DFT results

When 2H-CdI2 [P-3m1] is calculated with perturbation theory for the dielectric response (r2SCAN), the high-frequency relative permittivity used in polaron modelling is 4.85.

We ran perturbation theory for the dielectric response (r2SCAN) on RbAgTe [P4/nmm] and found that its high-frequency relative permittivity used in polaron modelling is 5.87.